When HoCuIn (space group P-62m) is calculated with r²SCAN, the per-atom electron population of the occupied Ho(5d) states is 2.2, the occupied Ho 5d band center relative to the Fermi level is -2.18 eV, the per-atom electron population of the occupied Cu(3d) states is 9.7, the occupied Cu 3d band center relative to the Fermi level is -3.35 eV, the per-atom electron population of the occupied In(5s) states is 1.1 and the occupied In 5s band center relative to the Fermi level is -5.96 eV. We ran r²SCAN on CeCr4S8 (space group R-3m) and found that its per-atom electron population of the occupied Ce(5d) states is 2.0, its per-atom electron population of the occupied Ce(4f) states is 1.1, its mean energy of the filled cerium 4f states measured from the valence band edge is -1.42 eV, its per-atom electron population of the occupied Cr(3d) states is 4.7, its mean energy of the filled chromium 3d states measured from the valence band edge is -2.29 eV and its per-atom electron population of the occupied S(3p) states is 4.6.